Crystal & Space group & Functional & Remark & Mixing energy relative to AuAg$_{2}$Sn and CuAg$_{2}$Sn in the P4/mmm structure [meV atom⁻¹] \\
\hline
CuAu2Ag6Sn3 & C2/m & AM05 & doubtful: it includes the strain energy of another functional's geometry & 4.465 \\